DFT results

Formula	Symmetry	System	Method	Remark	Result	measured
Ca5Si2N6	C2/m, monoclinic	Ca and Si on each other's sites, charge: 0	DFT (r2SCAN)	-	site-exchange energy for two neighboring atoms 4.51 eV	-
AgMn(SeO4)2	P-1, triclinic	-	DFT (r2SCAN)	-	nearest-neighbour Se–O distance 1.62 Å; nearest-neighbour Mn–O distance 1.92 Å; nearest-neighbour Ag–O distance 2.73 Å	-
H4NiO2Br2	C2/m, monoclinic	-	PBEsol+DMFT	-	highest long-lived on-site d-electron moment in the paramagnetic (PM) phase 1.857 μB; largest unscreened (instantaneous) d-shell local moment 1.896 μB	-
kesterite-type Cu2MgSnSe4	-	-	r2SCAN + spin-orbit coupling	The undoped crystal's own electrons and holes change the coefficient by 10 μV/K or more up to 10¹⁸ per cm³ at 300 K, up to 10¹⁹ at 600 K and up to 10²⁰ at 900 K, and the second set's often at heavier doping and lower temperature too. Those values, of which some even have their sign reversed, hang on the gap, and on giving electrons and holes the same relaxation time. r2SCAN usually makes a gap too narrow. HSE06 gives these bands a gap of 0.93 eV	S (undoped, 300 K) -323 uV/K; S (undoped, 600 K) -161 uV/K; S (undoped, 900 K) -126 uV/K	-
Fe4Zn5	I4/mmm	-	DFT (r2SCAN)	-	Fe magnetic moment 2.80 μB	-
Mg2Zn2S3Te	Pmmm	-	TM	-	cell volume per atom 18.5 Å^3/atom	-
Ti2V2Al	I4/mmm	-	DFT (r2SCAN)	-	ε_2^inter(3 eV) 19; ε_2^inter(5 eV) 6.4	-
intermetallic YCo12	I4/mmm, tetragonal	-	r2SCAN + spin-orbit coupling	-	magnetization due to electron spin 1.55 T	-
BeHg2Te3 (beryllium mercury telluride)	P3m1, trigonal	-	evGW@r2SCAN	-	calculated band gap 0.64 eV	-
NiIrSi2 (nickel iridium silicide)	Pmm2, orthorhombic	-	DFT (r2SCAN)	-	real part ε_1 of the complex permittivity for 633 nm light 13; ε_2 at 633 nm 15	-
antiperovskite Mn4N	Pm-3m, cubic	-	DFT (r2SCAN)	-	ΔE_f -0.31 eV atom⁻¹	formation enthalpy -126.8 kJ/mol (298 K)
intermetallic Ti6Fe5	Immm, orthorhombic	-	DFT (r2SCAN)	-	nearest-neighbour Ti–Fe distance 2.51 Å	-